According to DFT-r2SCAN, monoclinic Br₆Cl₂Li₆Mg in Cm, no. 8 has a conventional cell volume (30 atoms) of 777.0 Å³.